According to r2SCAN meta-GGA, a lead dopant on a hafnium site (Pb<sub>Hf</sub>) in hafnon (HfSiO<sub>4</sub>) (1 of 6 replaced) (remark: doubtful) has a substitution energy of 9.74 eV.